Computed values

When the point defect Al_Ge in Ga2MgGeN4 (I-42m, No. 121) is calculated with r2SCAN with HSE06 band edges (remark: further charges may be stable), the ZPL energy for electron capture by the 0 charge state is 2.66 eV, the Franck–Condon relaxation energy on electron trapping by the 0 charge state is 0.56 eV, the mean phonon energy ħω for electron capture at q = 0 is 65 meV, the lower bound on the electron–phonon coupling strength (Huang–Rhys S) for electron capture at defect charge 0 is 8.6, the classical electron capture barrier for charge state 0 is 1.96 eV and the photoluminescence peak energy for radiative recombination of a conduction-band electron with the defect in charge state 0 is 2.10 eV.
We ran r2SCAN+rVV10 with HSE06 band edges on interstitial Hg in MgHgSe2 (P3m1) (remark: further charges may be stable) and found that its zero-phonon energy for hole capture at a centre of charge 0 is 0.74 eV, its lattice relaxation energy for hole capture by the 0 charge state is 0.36 eV, its ⟨ħω⟩ (h⁺ capture, initial q = 0) is 20 meV, its HR factor S, lower limit (h⁺ capture, charge state 0) is 17.8, its classical barrier ΔEb for non-radiative hole capture in the 0 charge state is 0.10 eV and its PL band maximum ħω_max for radiative capture of a VBM hole in charge state 0 is 0.38 eV.